Computed values

monoclinic Na3YU2Se6 (C2/m, #12) by r²SCAN+rVV10 shifted to the HSE06 gap -> calculated excess of the optical onset over the energy gap 0.01 eV, threshold energy for direct absorption of 10 per micrometer 1.32 eV, direct optical absorption coefficient α at λ = 589 nm 20 per μm, theoretical maximum power conversion efficiency of a 0.5 μm thick solar cell from direct absorption 32.7 %
tetragonal FrCs4HBr4 (I4/m, #87) by HSE06 -> atomic volume 47.5 Å³/atom